DFT results

[r2SCAN] AgGaS3Zn [No. 8]: conventional cell volume (12 atoms) = 250.0 Å³
[r2SCAN+D3(BJ)-ATM] Ga6InSb7 [No. 160]: conventional cell volume (hexagonal axes, 42 atoms) = 1232 Å³, volume per atom = 29.34 Å³
[HSE06] Sn2Pb3GeTe6 [P1]: conventional cell volume (12 atoms) = 397.6 Å³
[r2SCAN+rVV10] potassium tin iodide [No. 161]: conventional cell volume (hexagonal axes, Z = 6) = 1319 Å³
[PBE] CsFN2W [No. 123]: conventional cell volume = 74.83 Å³, number of atoms in the cell = 5
[r2SCAN] PSeY2 [No. 59]: conventional cell volume = 187.6 Å³, number of formula units Z = 2
[PBEsol] AuLa2Ni2 [No. 65]: conventional cell volume = 205.7 Å³, number of formula units Z = 2, volume per atom = 20.57 Å³
[PET-MAD-S 1.6 (machine-learned potential)] silver orthovanadate [No. 121]: conventional cell volume = 243.4 Å³, number of formula units Z = 2
[SCAN+rVV10] Al5Ir2Nb [No. 139]: conventional cell volume (16 atoms) = 233.3 Å³, volume per atom = 14.58 Å³
[r2SCAN] GaIr2Ta [No. 123]: conventional cell volume = 59.16 Å³, number of formula units Z = 1
[r2SCAN] MnPd4Ti [No. 12]: conventional cell volume (12 atoms) = 179.4 Å³
[PBEsol] altaite (lead telluride): conventional cell volume = 266.6 Å³, number of atoms in the cell = 8, volume per atom = 33.33 Å³
[r2SCAN] Li3Mg4Y [No. 123]: conventional cell volume = 177.0 Å³, number of atoms in the cell = 8, volume per atom = 22.13 Å³
[r2SCAN+D3(BJ)-ATM] scheelite-type CaMoO4 [I41/a]: conventional cell volume (24 atoms) = 307.7 Å³
[HSE06] CdF6MgRb2 [No. 225]: conventional cell volume = 614.8 Å³, number of formula units Z = 4
[r2SCAN] Cs2GeSTe2 [No. 12]: conventional cell volume (Z = 4) = 1046 Å³, volume per atom = 43.59 Å³
[PBEsol] Ba3O5Zn2 [No. 71]: conventional cell volume (Z = 2) = 328.8 Å³, volume per atom = 16.44 Å³
[SevenNet-l3i5 (machine-learned potential)] Ta2CrPd9 [P4/mmm]: conventional cell volume = 185.7 Å³, number of atoms in the cell = 12, volume per atom = 15.48 Å³
[B1WC] Na2Mg2Si2O7 [P-31m]: conventional cell volume (Z = 1) = 137.6 Å³
[HSE06] GeSi3TaW [No. 99]: conventional cell volume = 85.74 Å³, number of formula units Z = 1
[r2SCAN] beta-SrCN2 [R-3m]: conventional cell volume (hexagonal axes, Z = 3) = 206.3 Å³
[PBEsol+D3] RbLiZnO2 [P3m1]: conventional cell volume (5 atoms) = 65.32 Å³
[MACE-MPA-0 (machine-learned potential)] Sc2Zn2InGaO8 [Cm]: conventional cell volume = 352.0 Å³, number of formula units Z = 2, volume per atom = 12.57 Å³
[PET-OMat-S+D3(BJ) (machine-learned potential)] gold(III) fluoride [No. 12]: conventional cell volume (Z = 4) = 261.9 Å³, volume per atom = 16.37 Å³